DFT results

a fit to the RPA's screening (on r2SCAN's bands) gives TaBO4 in I41/amd an inverse range of the dielectric screening of 1.51 Å⁻¹.